First-principles data

1. vertical In2Se3-tet/MgPSe<sub>3</sub> heterostructure of monolayers: r²SCAN+rVV10 interlayer binding energy per unit area 11.77 meV Å⁻², interlayer spacing 3.609 Å, interface dipole Δ 0.029 eV
2. cubic MoCr<sub>4</sub>Ru in F-43m, no. 216: r²SCAN unscreened plasma frequency 3.78 eV, RMS Fermi velocity 2.76 ×10⁵ m/s, ρ<sub>0</sub> × λ 9.99 ×10⁻¹⁶ Ω m²
3. SrZrSi2O7 in C2: r²SCAN50 theoretical smallest direct gap 10.12 eV
4. amorphous zirconium hafnium tantalum titanium oxide (Hf/(Zr+Hf+Ta+Ti) = 0.28, Ta/(Zr+Hf+Ta+Ti) = 0.23, Ti/(Zr+Hf+Ta+Ti) = 0.18): r²SCAN+rVV10 (remark: a learned potential made the glass) vibrational specific heat (harmonic, T = 100 K) 0.143 J/g·K, vibrational specific heat (harmonic, T = 150 K) 0.219 J/g·K, vibrational specific heat (harmonic, T = 200 K) 0.279 J/g·K, vibrational specific heat (harmonic, T = 250 K) 0.324 J/g·K, vibrational specific heat (harmonic, T = 300 K) 0.357 J/g·K, vibrational specific heat (harmonic, T = 400 K) 0.400 J/g·K
5. triclinic ZnFeSn<sub>2</sub>O<sub>6</sub> in P1, no. 1, neutral vacant zinc site, under zinc-rich conditions: r²SCAN+U Δμ<sub>tot</sub> 2 Bohr magnetons
6. monoclinic NaCd<sub>2</sub>InSe<sub>3</sub>S in Cm, no. 8, fixed NaCd<sub>2</sub>GaSe<sub>3</sub>S cell: r²SCANh theoretical VBM–CBM gap 2.16 eV
7. monoclinic MnCl<sub>6</sub>F<sub>2</sub> in C2/m, no. 12: r²SCAN mean local plus induced spin moment per Mn atom 3.76 Bohr magnetons
8. triclinic Ba<sub>2</sub>Cu<sub>2</sub>FeF<sub>12</sub> in P-1, no. 2: r²SCAN atomic volume 13.3 A^3/atom
9. Y11Si10 in I4/mmm: r²SCAN yttrium 4d occupation number per atom 2.1, band center ε_4d − E<sub>F</sub> of occupied Y states -2.34 eV, silicon 3p occupation number per atom 3.1, band center ε_3p − E<sub>F</sub> of occupied Si states -2.50 eV
10. cubic Sr<sub>4</sub>S<sub>3</sub>Se in Pm-3m, no. 221: PET-OMAD-S (machine-learned potential) polycrystalline longitudinal sound velocity 4.738 km/s, polycrystalline transverse sound velocity 2.780 km/s, elastic Debye temperature θ<sub>D</sub> 304.3 K
11. orthorhombic Y<sub>3</sub>InO in Ama2, no. 40: r²SCAN+rVV10 K<sub>0</sub> 59 GPa
12. amorphous In57Ge26Zn12Hf5 oxide: r²SCAN+rVV10 (remark: a learned potential made the glass) density 6.299 g/cc, E-modulus 98.249 GPa, average cation coordination number 5.220, bond length (mean) 2.057 Å, energy of formation ΔE<sub>f</sub> -1.874 eV atom⁻¹
13. triclinic BaV<sub>3</sub>O<sub>8</sub> in P-1, no. 2: r²SCAN+U EFG tensor eigenvalue V<sub>zz</sub> for Ba 5.86 ×10²¹ V/m², quadrupole asymmetry parameter for barium 0.24, absolute value of the nuclear quadrupole coupling constant of barium 33.5 MHz, highest NQR transition frequency for Ba 16.9 MHz
14. cubic double perovskite BiNaRb2F6: HSE06 theoretical VBM–CBM gap 6.41 eV
15. Cs2LiAsI6 in Fm-3m: HSE06 theoretical smallest direct gap 2.49 eV, theoretical band-gap energy (incl. SOC) 1.89 eV, theoretical min. direct gap (incl. SOC) 2.19 eV
16. hexagonal Ta<sub>2</sub>Fe<sub>3</sub>Ge in P6<sub>3</sub>/mmc, no. 194, double counting: fixed, bands: pbesol, kelvin: 600: PBEsol+DMFT at 600 K with a fixed double counting smaller of the magnetic-ion shares of the valence and conduction band edge states in DMFT, taken as 0 when no gap exists or a wide band sets it 0.00 %